Simulation summary

We ran DFT-r2SCAN on ZrCuGe [#139] and found that its cell volume V is 196.1 Å³, its number of atoms in the cell is 12 and its volume per atom is 16.34 Å³.

We ran MACE-MPA-0 (machine-learned potential) on MgAg2GeSe4 [I-42m] and found that its cell volume V is 429.3 Å³ and its number of atoms in the cell is 16.

When AgCuAl [#9] is calculated with PET-OMat-S (machine-learned potential), the cell volume V (12 atoms) is 177.2 Å³.

We ran MACE-MPA-0 (machine-learned potential) on Sc2ZnGeN4 [I-4] and found that its cell volume V (Z = 2) is 210.5 Å³.

We ran DFT-PBEsol on TiCd₂ [#191] and found that its cell volume V is 56.67 Å³ and its number of formula units Z is 1.

We ran DFT-r2SCAN on Nb₃CoN [#63] and found that its cell volume V is 278.4 Å³, its number of atoms in the cell is 20 and its volume per atom is 13.92 Å³.

We ran DFT-PBEsol on B2 ScCu [Pm-3m] and found that its cell volume V (2 atoms) is 33.21 Å³.

When TiMnRu2 [P4/mmm] is calculated with DFT-r2SCAN, the cell volume V is 55.60 Å³ and the number of formula units Z is 1.

When Sr₂NbO₄ [#139] is calculated with r2SCAN+rVV10, the cell volume V is 202.6 Å³, the number of formula units Z is 2 and the volume per atom is 14.47 Å³.

We ran PET-OMAD-S (machine-learned potential) on Pb₃SnSe₄ [#123] and found that its cell volume V is 223.5 Å³, its number of formula units Z is 1 and its volume per atom is 27.94 Å³.

When CdCrO₄ [#63] is calculated with HSE06+D3, the cell volume V is 336.7 Å³, the number of formula units Z is 4 and the volume per atom is 14.03 Å³.

When CuS2 [Pnnm] is calculated with DFT-HSE06, the cell volume V is 99.34 Å³ and the number of formula units Z is 2.

We ran BLYP+U on K₂CaGeO₄ [#82] (remark: doubtful: it relaxed to a cell whose proportions differ from the given one's by over 8%) and found that its cell volume V is 305.0 Å³, its number of atoms in the cell is 16 and its volume per atom is 19.06 Å³.

We ran DFT-PBEsol on Cs₂MoBr₅I [#107] and found that its cell volume V is 622.4 Å³ and its number of formula units Z is 2.

We ran PET-OMat-S (machine-learned potential) on FeCo3 [Pm-3m] and found that its cell volume V (4 atoms) is 44.25 Å³.

We ran DFT-PBEsol on CuAg₂TaSSe₃ [#8] and found that its cell volume V is 408.3 Å³ and its number of atoms in the cell is 16.

We ran DFT-PBEsol on CaAlNbIr₂ [#119] and found that its cell volume V (10 atoms) is 189.4 Å³.

When InGa2PSb2 [I-4m2] is calculated with DFT-PBEsol, the cell volume V is 328.3 Å³ and the number of formula units Z is 2.

We ran DFT-PBEsol on Ga3AlPN3 [Pm] and found that its cell volume V (Z = 1) is 104.5 Å³.

We ran EAM (force field) on Au [#139] and found that its cell volume V is 33.75 Å³, its number of atoms in the cell is 2 and its volume per atom is 16.87 Å³.

When LiTaRuSn [#216] is calculated with SCAN, the cell volume V (Z = 4) is 244.3 Å³.

We ran r2SCAN+D3(BJ) on BiNbC₂ [#186] and found that its cell volume V (Z = 2) is 152.7 Å³.

We ran PET-MAD-S 1.6+D3(BJ) (machine-learned potential) on C₄₈H₂₀Cl₄ [#2] (remark: doubtful: the cell isn't fully relaxed) and found that its cell volume V is 765.1 Å³, its number of atoms in the cell is 72 and its volume per atom is 10.63 Å³.

We ran DFT-r2SCAN on CaMgIrCu₃ [#160] and found that its cell volume V (hexagonal axes, Z = 3) is 281.0 Å³ and its volume per atom is 15.61 Å³.